tetragonal Zn4Zr5Si4 (space group I4/m) | DFT (r2SCAN) | resistivity times mean free path along worst axis: 31.2 ×10⁻¹⁶ Ω m²